DFT results

Na3BeAlSi2O8 (P21212), p-type carriers / r²SCAN + spin-orbit coupling / maximum power factor divided by relaxation time at 300 K 23 ×10¹⁰ W/(m K² s) / maximum power factor divided by relaxation time at 600 K 22 ×10¹⁰ W/(m K² s) / maximum power factor divided by relaxation time at 900 K 19 ×10¹⁰ W/(m K² s)
AgCu2PSe4 (I-42m) / r2SCAN meta-GGA (remark: without LO-TO splitting) / highest phonon wavenumber at q = 0 (without LO–TO splitting) 365 cm-1
YZnSi (P-6m2) / r2SCAN meta-GGA / atomic volume 19.6 Å^3/atom
MnAuO3 (P21/m) / GAM (remark: not the ground state; doubtful: it includes the strain energy of another functional's geometry) / formation enthalpy -0.64 eV per atom
RbMnScF6 (P312) / r²SCAN+U / Js 0.36 T
Sr3Ga4O9 (P-1), Cl-for-O substitution, Wyck. 2i, x/a = 0.3, y/b = 0.64, z/c = 0.91 / r²SCAN with HSE06 band edges / (+/-) level relative to the valence band maximum 3.58 eV / (+/-) level's depth below the conduction band minimum 1.05 eV
MgAg9In2 (P4/mmm) / r2SCAN meta-GGA / shear modulus 24.7 GPa / Young's modulus of elasticity 68.0 GPa / Poisson's ratio σ 0.38 / crystallographic density Dx 9.39 g cm⁻³ / bulk modulus 91.2 GPa / universal anisotropic index 3.4
RbBrO4 (Pnma) / r2SCAN meta-GGA / low-frequency dielectric constant 5.8